DFT results

According to MACE-MPA-0 (machine-learned potential), B1 Co3 Sc1 (No. 221) has a unit cell volume (Z = 1) of 58.04 Å³.